Computed values

PBEsol predicts that TiSiC2 (P3m1) has a volume of the unit cell (8 atoms) of 92.59 Å³ and a volume per atom of 11.57 Å³.
HISS gives HfIr2 (Cmmm) a unit cell volume (12 atoms) of 188.8 Å³.
r2SCAN+D3(BJ) gives CdCl2-type MgCl2 a unit cell volume (hexagonal axes) of 198.8 Å³, a number of formula units Z of 3 and a volume per atom of 22.09 Å³.
LAK predicts that tetragonal CaRu2BPb2 (P4/mmm, #123) has a unit cell volume of 124.1 Å³ and a number of formula units Z of 1.
PBEsol gives tetragonal CaCuO2 (P4/mmm, #123) a cell volume (Z = 1) of 45.93 Å³ and a volume per atom of 11.48 Å³.
SG4 predicts that rhombohedral Al (R-3m, #166) has a cell volume V (hexagonal axes) of 48.45 Å³ and a number of atoms in the cell of 3.
HSEsol predicts that trigonal RbPSe3 (P3_121, #152) has a unit cell volume of 904.2 Å³ and a number of atoms in the cell of 30.
PET-OMAD-S (machine-learned potential) predicts that rhombohedral In4GaSb5 (R3m, #160) has a unit-cell volume (hexagonal axes) of 1002 Å³, a number of formula units Z of 3 and a volume per atom of 33.40 Å³.